When InGaTe5 (I-4) (gap: own, wavelength: 589, thickness: 500) is calculated with r2SCAN+rVV10 with independent particles and r2SCAN+rVV10's gap, the high-frequency dielectric constant ε_∞ in the independent-particle approximation is 14.20.

We ran r2SCAN with independent particles and r2SCAN's gap on Cs2NaSb (P63/mmc) (gap: own, wavelength: 589, thickness: 500) and found that its high-frequency dielectric constant ε_∞ in the independent-particle approximation is 6.97.